| formula | symmetry | method | remark | result |
|---|---|---|---|---|
| Rh2In3 | P-3m1, trigonal | hybrid DFT (HSE06) | - | cell volume V (Z = 1) 95.35 Å³ |
| VPtGa | P6_3/mmc, hexagonal | PET-OMat-S (machine-learned potential) | not the ground state | cell volume V (6 atoms) 88.67 Å³ |
| ordered Si0.5Ge0.5 | P3m1, trigonal | MS2 | - | cell volume V 171.1 Å³; number of atoms in the cell 8 |
| In4Sb2S9 | P-3c1, trigonal | hybrid DFT (HSE06) | - | cell volume V (Z = 2) 698.4 Å³ |
| TaNb2Cu2Al7 | Cm | SevenNet-0 (machine-learned potential) | - | cell volume V 372.2 Å³; number of formula units Z 2 |
| ordered Ba0.5Sr0.5O2 | Cmmm, orthorhombic | hybrid DFT (HSE06) | - | cell volume V (12 atoms) 184.4 Å³; volume per atom 15.36 Å³ |
| Na2CdPdF6 | P2_1/c, monoclinic | DFT (r2SCAN) | - | cell volume V (20 atoms) 286.4 Å³ |
| Li2LaYS4 | I-4m2 | WC | - | cell volume V 347.1 Å³; number of atoms in the cell 16 |